Simulation summary

Crystal	Space group	Method	Result
Zr4InC2Te	P-6m2	r²SCAN	average volume of zirconium atoms by Bader partitioning 14.2 Å^3; average volume of indium atoms by Bader partitioning 30.6 Å^3; average volume of carbon atoms by Bader partitioning 15.6 Å^3; average volume of tellurium atoms by Bader partitioning 27.9 Å^3
Zr8Ta	I4/mmm	r²SCAN	average volume of zirconium atoms by Bader partitioning 21.6 Å^3; average volume of tantalum atoms by Bader partitioning 31.5 Å^3
Sc5MgCo4	P4/mmm	r²SCAN	average volume of scandium atoms by Bader partitioning 11.9 Å^3; average volume of magnesium atoms by Bader partitioning 22.5 Å^3; average volume of cobalt atoms by Bader partitioning 22.6 Å^3
CaCo2As2	I4/mmm	r²SCAN	average volume of calcium atoms by Bader partitioning 13.2 Å^3; average volume of cobalt atoms by Bader partitioning 13.1 Å^3; average volume of arsenic atoms by Bader partitioning 20.8 Å^3
Cr2Ni6Ir	Fmmm	r²SCAN	average volume of chromium atoms by Bader partitioning 9.7 Å^3; average volume of nickel atoms by Bader partitioning 11.1 Å^3; average volume of iridium atoms by Bader partitioning 16.6 Å^3
FeNiGa	P3m1	r²SCAN	average volume of iron atoms by Bader partitioning 11.3 Å^3; average volume of nickel atoms by Bader partitioning 12.2 Å^3; average volume of gallium atoms by Bader partitioning 12.2 Å^3
SrCaAg2Bi2	P3m1	r2SCAN+rVV10	average volume of strontium atoms by Bader partitioning 20.3 Å^3; average volume of calcium atoms by Bader partitioning 15.0 Å^3; average volume of silver atoms by Bader partitioning 25.9 Å^3; average volume of bismuth atoms by Bader partitioning 38.9 Å^3
MgTi4Se8	C2/m	r²SCAN	average volume of magnesium atoms by Bader partitioning 6.0 Å^3; average volume of titanium atoms by Bader partitioning 9.9 Å^3; average volume of selenium atoms by Bader partitioning 30.5 Å^3
KZnP3O9	R3	r²SCAN	average volume of potassium atoms by Bader partitioning 19.9 Å^3; average volume of zinc atoms by Bader partitioning 8.5 Å^3; average volume of phosphorus atoms by Bader partitioning 3.0 Å^3; average volume of oxygen atoms by Bader partitioning 16.5 Å^3
Ba2NiRhIn6	R-3m	r²SCAN	average volume of barium atoms by Bader partitioning 29.6 Å^3; average volume of nickel atoms by Bader partitioning 17.4 Å^3; average volume of rhodium atoms by Bader partitioning 23.1 Å^3; average volume of indium atoms by Bader partitioning 28.0 Å^3
Cs3ThPu2Se6	C2/m	r2SCAN+rVV10	average volume of cesium atoms by Bader partitioning 38.2 Å^3; average volume of thorium atoms by Bader partitioning 22.6 Å^3; average volume of plutonium atoms by Bader partitioning 23.1 Å^3; average volume of selenium atoms by Bader partitioning 37.8 Å^3
Tl2AgPSe4	I-4	r2SCAN+rVV10	average volume of thallium atoms by Bader partitioning 31.5 Å^3; average volume of silver atoms by Bader partitioning 22.7 Å^3; average volume of phosphorus atoms by Bader partitioning 15.3 Å^3; average volume of selenium atoms by Bader partitioning 30.4 Å^3
Y7RuS5	Cmc21	r²SCAN	average volume of yttrium atoms by Bader partitioning 16.8 Å^3; average volume of ruthenium atoms by Bader partitioning 40.4 Å^3; average volume of sulfur atoms by Bader partitioning 27.0 Å^3
SrBiAuTe3	P21/m	r2SCAN+rVV10	average volume of strontium atoms by Bader partitioning 20.4 Å^3; average volume of bismuth atoms by Bader partitioning 25.5 Å^3; average volume of gold atoms by Bader partitioning 23.8 Å^3; average volume of tellurium atoms by Bader partitioning 40.8 Å^3
Mn2Ni3P	R-3m	r²SCAN	average volume of manganese atoms by Bader partitioning 11.1 Å^3; average volume of nickel atoms by Bader partitioning 11.5 Å^3; average volume of phosphorus atoms by Bader partitioning 13.9 Å^3
Co2Ni9Zn	P4/mmm	r²SCAN	average volume of cobalt atoms by Bader partitioning 10.3 Å^3; average volume of nickel atoms by Bader partitioning 10.9 Å^3; average volume of zinc atoms by Bader partitioning 10.4 Å^3
Li2La3AmSb2O12	P1	r²SCAN	average volume of lithium atoms by Bader partitioning 3.1 Å^3; average volume of lanthanum atoms by Bader partitioning 17.9 Å^3; average volume of americium atoms by Bader partitioning 17.5 Å^3; average volume of antimony atoms by Bader partitioning 8.6 Å^3; average volume of oxygen atoms by Bader partitioning 13.4 Å^3
ordered Zr0.5Ti1.5CSb	P3m1	r²SCAN	average volume of zirconium atoms by Bader partitioning 13.6 Å^3; average volume of titanium atoms by Bader partitioning 9.8 Å^3; average volume of carbon atoms by Bader partitioning 14.5 Å^3; average volume of antimony atoms by Bader partitioning 26.7 Å^3
Tl2YGaCl6	R-3	r2SCAN+rVV10	average volume of thallium atoms by Bader partitioning 33.8 Å^3; average volume of yttrium atoms by Bader partitioning 13.7 Å^3; average volume of gallium atoms by Bader partitioning 23.1 Å^3; average volume of chlorine atoms by Bader partitioning 32.3 Å^3
Sc2Cu2Ag	P4/mbm	r²SCAN	average volume of scandium atoms by Bader partitioning 11.4 Å^3; average volume of copper atoms by Bader partitioning 19.5 Å^3; average volume of silver atoms by Bader partitioning 24.1 Å^3
Sn3S2Cl2	C2/m	r2SCAN+rVV10	average volume of tin atoms by Bader partitioning 22.5 Å^3; average volume of sulfur atoms by Bader partitioning 29.3 Å^3; average volume of chlorine atoms by Bader partitioning 30.5 Å^3
C14 Laves phase TmRe2	-	r²SCAN	average volume of thulium atoms by Bader partitioning 14.0 Å^3; average volume of rhenium atoms by Bader partitioning 20.1 Å^3
Co2ZnB	C2/m	r²SCAN	average volume of cobalt atoms by Bader partitioning 10.4 Å^3; average volume of zinc atoms by Bader partitioning 12.0 Å^3; average volume of boron atoms by Bader partitioning 6.8 Å^3
BaCuZnGe2	I-4m2	r²SCAN	average volume of barium atoms by Bader partitioning 24.8 Å^3; average volume of copper atoms by Bader partitioning 16.4 Å^3; average volume of zinc atoms by Bader partitioning 16.1 Å^3; average volume of germanium atoms by Bader partitioning 23.1 Å^3
Y2CuZn2	C2/m	r²SCAN	average volume of yttrium atoms by Bader partitioning 17.7 Å^3; average volume of copper atoms by Bader partitioning 20.0 Å^3; average volume of zinc atoms by Bader partitioning 23.6 Å^3
Tl2PbCu(NO2)6	Fmmm	r2SCAN+U	average volume of thallium atoms by Bader partitioning 28.9 Å^3; average volume of lead atoms by Bader partitioning 20.2 Å^3; average volume of copper atoms by Bader partitioning 9.9 Å^3; average volume of nitrogen atoms by Bader partitioning 8.2 Å^3; average volume of oxygen atoms by Bader partitioning 14.2 Å^3
Nb4Rh	R-3m	r²SCAN	average volume of niobium atoms by Bader partitioning 16.2 Å^3; average volume of rhodium atoms by Bader partitioning 20.4 Å^3
C14H13IN2O3	P-1	r2SCAN+rVV10	average volume of carbon atoms by Bader partitioning 10.0 Å^3; average volume of hydrogen atoms by Bader partitioning 6.2 Å^3; average volume of oxygen atoms by Bader partitioning 14.5 Å^3; average volume of nitrogen atoms by Bader partitioning 11.0 Å^3; average volume of iodine atoms by Bader partitioning 45.5 Å^3
Rb3CdMn2Cl9	P-3m1	r2SCAN+U+rVV10	average volume of rubidium atoms by Bader partitioning 28.2 Å^3; average volume of cadmium atoms by Bader partitioning 15.1 Å^3; average volume of manganese atoms by Bader partitioning 10.9 Å^3; average volume of chlorine atoms by Bader partitioning 30.2 Å^3
K2[B(OH)3](C2O4)	Pnma	r2SCAN+rVV10	average volume of potassium atoms by Bader partitioning 18.8 Å^3; average volume of hydrogen atoms by Bader partitioning 1.6 Å^3; average volume of boron atoms by Bader partitioning 1.6 Å^3; average volume of carbon atoms by Bader partitioning 5.2 Å^3; average volume of oxygen atoms by Bader partitioning 17.3 Å^3
BaAu2Al2	C2/c	r²SCAN	average volume of barium atoms by Bader partitioning 29.1 Å^3; average volume of gold atoms by Bader partitioning 37.6 Å^3; average volume of aluminum atoms by Bader partitioning 9.9 Å^3
Sr2SnSi2	Cmmm	r²SCAN	average volume of strontium atoms by Bader partitioning 20.1 Å^3; average volume of tin atoms by Bader partitioning 40.6 Å^3; average volume of silicon atoms by Bader partitioning 27.1 Å^3